First-principles data

Ba2As6O11 (No. 1), hole-type charge carriers
functional: HSE06 + SOC
Seebeck coefficient at 900 K (doping 1e+18 per cm³): 755 μV/K
Seebeck coefficient at 900 K (doping 1e+19 per cm³): 556 μV/K
Seebeck coefficient at 900 K (doping 1e+20 per cm³): 358 μV/K
Seebeck coefficient at 900 K (doping 1e+21 per cm³): 158 μV/K

Rb2KRhF6 (rubidium potassium rhodium fluoride) (No. 225), electron carriers
functional: r2SCAN + SOC
Seebeck coefficient at 900 K (doping 1e+18 per cm³): -825 μV/K
Seebeck coefficient at 900 K (doping 1e+19 per cm³): -626 μV/K
Seebeck coefficient at 900 K (doping 1e+20 per cm³): -428 μV/K
Seebeck coefficient at 900 K (doping 1e+21 per cm³): -228 μV/K

SrBiO3 (R3), electrons
functional: HSE06 + SOC
Seebeck coefficient at 900 K (doping 1e+18 per cm³): -797 μV/K
Seebeck coefficient at 900 K (doping 1e+19 per cm³): -599 μV/K
Seebeck coefficient at 900 K (doping 1e+20 per cm³): -400 μV/K
Seebeck coefficient at 900 K (doping 1e+21 per cm³): -197 μV/K

BeAs2 (beryllium arsenide) (No. 14), electron carriers
functional: r2SCAN + SOC
remark: The undoped crystal's own electrons and holes change the coefficient by 10 μV/K or more up to 10¹⁸ per cm³ at 900 K, and the second set's often at heavier doping and lower temperature too. Those values hang on the gap, and on giving electrons and holes the same relaxation time. r2SCAN usually makes a gap too narrow. HSE06 gives these bands a gap of 1.40 eV
Seebeck coefficient at 900 K (doping 1e+18 per cm³): -546 μV/K
Seebeck coefficient at 900 K (doping 1e+19 per cm³): -477 μV/K
Seebeck coefficient at 900 K (doping 1e+20 per cm³): -282 μV/K
Seebeck coefficient at 900 K (doping 1e+21 per cm³): -98 μV/K

Ag2AuAsS4 (No. 82), hole-type charge carriers
functional: HSE06 + SOC
Seebeck coefficient at 900 K (doping 1e+18 per cm³): 370 μV/K
Seebeck coefficient at 900 K (doping 1e+19 per cm³): 574 μV/K
Seebeck coefficient at 900 K (doping 1e+20 per cm³): 384 μV/K
Seebeck coefficient at 900 K (doping 1e+21 per cm³): 195 μV/K

BaSe2O5 (barium pyroselenite) (No. 14), electron carriers
functional: r2SCAN + SOC
Seebeck coefficient at 900 K (doping 1e+18 per cm³): -774 μV/K
Seebeck coefficient at 900 K (doping 1e+19 per cm³): -575 μV/K
Seebeck coefficient at 900 K (doping 1e+20 per cm³): -377 μV/K
Seebeck coefficient at 900 K (doping 1e+21 per cm³): -178 μV/K

Lu2Zr2O7 (lutetium zirconium oxide) (No. 12), electron carriers
functional: r2SCAN + SOC
Seebeck coefficient at 900 K (doping 1e+18 per cm³): -550 μV/K
Seebeck coefficient at 900 K (doping 1e+19 per cm³): -353 μV/K
Seebeck coefficient at 900 K (doping 1e+20 per cm³): -169 μV/K
Seebeck coefficient at 900 K (doping 1e+21 per cm³): -63 μV/K

Ba(OH)Br·2H2O (P4/nmm), holes
functional: r2SCAN + SOC
Seebeck coefficient at 900 K (doping 1e+18 per cm³): 844 μV/K
Seebeck coefficient at 900 K (doping 1e+19 per cm³): 645 μV/K
Seebeck coefficient at 900 K (doping 1e+20 per cm³): 447 μV/K
Seebeck coefficient at 900 K (doping 1e+21 per cm³): 252 μV/K

wurtzite indium monoantimonide (No. 186), electron carriers
functional: r2SCAN + SOC
remark: The undoped crystal's own electrons and holes change the coefficient by 10 μV/K or more up to 10¹⁸ per cm³ at 600 K and up to 10¹⁹ at 900 K, and the second set's often at heavier doping and lower temperature too. Those values hang on the gap, and on giving electrons and holes the same relaxation time. r2SCAN can close a real gap. HSE06 gives these bands a gap of 0.12 eV
Seebeck coefficient at 900 K (doping 1e+18 per cm³): -111 μV/K
Seebeck coefficient at 900 K (doping 1e+19 per cm³): -146 μV/K

B1 indium mononitride, electron carriers
functional: HSE06 + SOC
Seebeck coefficient at 900 K (doping 1e+18 per cm³): -332 μV/K
Seebeck coefficient at 900 K (doping 1e+19 per cm³): -170 μV/K

TlSe-type InGaTe2 (No. 140), electron carriers
functional: r2SCAN + SOC
remark: The undoped crystal's own electrons and holes change the coefficient by 10 μV/K or more up to 10²⁰ per cm³ at 300 K, up to 10²⁰ at 600 K and up to 10²⁰ at 900 K, and the second set's often at heavier doping and lower temperature too. Those values hang on the overlap, and on giving electrons and holes the same relaxation time. r2SCAN can close a real gap. HSE06 gives these bands a gap of 0.05 eV
Seebeck coefficient at 900 K (doping 1e+18 per cm³): -38 μV/K
Seebeck coefficient at 900 K (doping 1e+19 per cm³): -43 μV/K
Seebeck coefficient at 900 K (doping 1e+20 per cm³): -91 μV/K
Seebeck coefficient at 900 K (doping 1e+21 per cm³): -70 μV/K

PdV2O6 (palladium vanadium oxide) (No. 15), electron carriers
functional: HSE06 + SOC
Seebeck coefficient at 900 K (doping 1e+18 per cm³): -743 μV/K
Seebeck coefficient at 900 K (doping 1e+19 per cm³): -545 μV/K
Seebeck coefficient at 900 K (doping 1e+20 per cm³): -348 μV/K
Seebeck coefficient at 900 K (doping 1e+21 per cm³): -162 μV/K

SrHfGeO5 (C2/c), electrons
functional: HSE06 + SOC
Seebeck coefficient at 900 K (doping 1e+18 per cm³): -532 μV/K
Seebeck coefficient at 900 K (doping 1e+19 per cm³): -336 μV/K
Seebeck coefficient at 900 K (doping 1e+20 per cm³): -155 μV/K

Ba3InRhO6 (R-3c), holes
functional: HSE06 + SOC
Seebeck coefficient at 900 K (doping 1e+18 per cm³): 810 μV/K
Seebeck coefficient at 900 K (doping 1e+19 per cm³): 612 μV/K
Seebeck coefficient at 900 K (doping 1e+20 per cm³): 413 μV/K
Seebeck coefficient at 900 K (doping 1e+21 per cm³): 213 μV/K

Se2O5 (diselenium pentoxide) (No. 14), hole-type charge carriers
functional: HSE06 + SOC
Seebeck coefficient at 900 K (doping 1e+18 per cm³): 760 μV/K
Seebeck coefficient at 900 K (doping 1e+19 per cm³): 562 μV/K
Seebeck coefficient at 900 K (doping 1e+20 per cm³): 364 μV/K
Seebeck coefficient at 900 K (doping 1e+21 per cm³): 176 μV/K

CaRh2Si2 (calcium rhodium silicide) (No. 139), hole-type charge carriers
functional: r2SCAN + SOC
remark: The undoped crystal's own electrons and holes change the coefficient by 10 μV/K or more up to 10²¹ per cm³ at 300 K, up to 10²¹ at 600 K and up to 10²¹ at 900 K, and the second set's often at heavier doping and lower temperature too. Those values hang on the overlap, and on giving electrons and holes the same relaxation time. HSE06 gives these bands no gap
Seebeck coefficient at 900 K (doping 1e+18 per cm³): 0 μV/K
Seebeck coefficient at 900 K (doping 1e+19 per cm³): 0 μV/K
Seebeck coefficient at 900 K (doping 1e+20 per cm³): 0 μV/K
Seebeck coefficient at 900 K (doping 1e+21 per cm³): 0 μV/K